DFT results

α-SmB₃O₆
functional: r²SCAN
shear modulus: 54.9 GPa
Young's modulus: 145 GPa
Poisson ratio: 0.32
density: 4.68 g/cm³
hydrostatic bulk modulus: 128 GPa
universal anisotropy index: 5.7

tetragonal Nb₃Rh₂Ir intermetallic (space group P4/mmm, tetragonal)
functional: r²SCAN
shear modulus: 89.8 GPa
Young's modulus: 240 GPa
Poisson ratio: 0.34
density: 11.9 g/cm³
hydrostatic bulk modulus: 248 GPa
universal anisotropy index: 1.4

HfZr2Ni4Sb4 (space group I-42m)
functional: r²SCAN
shear modulus: 69.5 GPa
Young's modulus: 175 GPa
Poisson ratio: 0.26
density: 8.17 g/cm³
hydrostatic bulk modulus: 119 GPa
universal anisotropy index: 0.04

rhombohedral Sc₃Ni₈In intermetallic (space group R3m, rhombohedral)
functional: r²SCAN
shear modulus: 66.3 GPa
Young's modulus: 175 GPa
Poisson ratio: 0.32
density: 7.45 g/cm³
hydrostatic bulk modulus: 159 GPa
universal anisotropy index: 0.35

tetragonal Ga₃CuP₂Se₂ (space group P4̄m2, tetragonal)
functional: r²SCAN
shear modulus: 42 GPa
Young's modulus: 108 GPa

orthorhombic Sr₂Pd₂Zn intermetallic (space group Immm, orthorhombic)
functional: r²SCAN
shear modulus: 24.5 GPa
Young's modulus: 64.0 GPa
Poisson ratio: 0.30
density: 6.27 g/cm³
hydrostatic bulk modulus: 54.0 GPa
universal anisotropy index: 0.34

monoclinic strontium arsenide SrAs₂ (space group P2₁/m, monoclinic)
functional: r²SCAN+rVV10
shear modulus: 26.1 GPa
Young's modulus: 66.3 GPa
Poisson ratio: 0.27
density: 5.16 g/cm³
hydrostatic bulk modulus: 47.2 GPa
universal anisotropy index: 1.1

perovskite IrSrO₃ (space group Pnma, orthorhombic)
functional: r²SCAN
shear modulus: 65 GPa

cubic potassium barium uranium oxide K₄BaU₃O₁₂ (space group Im3̄m, cubic)
functional: r²SCAN
shear modulus: 34.5 GPa
Young's modulus: 92.9 GPa
Poisson ratio: 0.34
density: 5.80 g/cm³
hydrostatic bulk modulus: 99.8 GPa
universal anisotropy index: 4.0

monoclinic indium selenide In₂Se₅ (space group C2/m, monoclinic)
functional: r²SCAN+rVV10
shear modulus: 13.1 GPa
Young's modulus: 32.9 GPa
Poisson ratio: 0.26
density: 5.44 g/cm³
hydrostatic bulk modulus: 20.5 GPa
universal anisotropy index: 1.6

tetragonal LuTi₂Ni₄Pd₅ intermetallic (space group P4/mmm, tetragonal)
functional: r²SCAN
shear modulus: 81 GPa
Young's modulus: 212 GPa

antiperovskite La3InO (space group Pm-3m)
functional: r²SCAN+rVV10
shear modulus: 41.5 GPa
Young's modulus: 105 GPa
Poisson ratio: 0.26
density: 7.01 g/cm³
hydrostatic bulk modulus: 72.8 GPa
universal anisotropy index: 0.03